Calculated properties

At the DFT (r2SCAN) level, Y-123 (Cu3YBa2O7) shows a perceptual lightness L* of 51, a CIELAB a* of 4, a CIELAB b* of 1 and a CIELAB chroma of 5.
At the DFT (r2SCAN) level, BaPtZn2 (Cmcm) shows a perceptual lightness L* of 80, a CIELAB a* of 0.00, a CIELAB b* of 12 and a CIELAB chroma of 12.